Calculated properties

La9In2Al [P4/mmm] by DFT (r2SCAN) -> cell volume (Z = 1) 386.4 Å³, volume per atom 32.20 Å³
SnHg2Zn2S5 [Imm2] by DFT-PBE -> unit cell volume 498.1 Å³, number of formula units Z 2, volume per atom 24.91 Å³
WHfC2 [P-6m2] by DFT-PBE -> unit cell volume (4 atoms) 53.36 Å³
AgAuSn [I4/mmm] by PET-OMAD-S (machine-learned potential) -> unit cell volume (Z = 4) 236.3 Å³
ordered Cs0.5Na0.5SnSb [P-3m1] by vdW-DF3-opt2 -> unit cell volume 207.9 Å³, number of atoms in the cell 6
Re2Al [I4/mmm] by DFT (r2SCAN) -> cell volume V (Z = 2) 85.14 Å³
C16H12N4O22Rb2U [P-1] by r2SCAN+U -> cell volume V (Z = 1) 664.6 Å³
MgNi5P3 [Cmcm] by DFT (r2SCAN) -> unit-cell volume 456.5 Å³, number of atoms in the cell 36, volume per atom 12.68 Å³
Pd3Ag2AuO6 [P2/m] by hybrid DFT (HSE06) -> unit cell volume 164.4 Å³, number of formula units Z 1, volume per atom 13.70 Å³
Ba2CeF8 [C2/m] by DFT (r2SCAN) -> unit cell volume 343.4 Å³, number of atoms in the cell 22
ScInTe3 [Cmc2_1] by HSE06+D3 -> cell volume 666.9 Å³, number of formula units Z 4
MgAu2AgAl2 [P-3m1] by EAM (force field) -> volume of the conventional unit cell 108.4 Å³, number of formula units Z 1